Computed values

EAM (force field) run on δ-Al3Ni2 in P-3m1 finished: unit-cell volume = 67.15 Å³, number of atoms in the cell = 5
DFT (PBEsol) run on Ti3AlCN in P-3m1 finished: unit-cell volume (12 atoms) = 144.8 Å³